DFT results

Q: What does DFT (r2SCAN) give for Pr7Ni3 (P63mc)?
A: The mean Bader basin volume (Pr) is 28.4 Å³ and the mean Bader basin volume (Ni) is 26.2 Å³.

Task: estimate the DFT (r2SCAN) result for BiSbTeO6 (P-31c).
Answer: mean Bader basin volume (Bi) 18.6 Å³, mean Bader basin volume (Sb) 9.1 Å³, mean Bader basin volume (Te) 14.5 Å³ and mean Bader basin volume (O) 14.6 Å³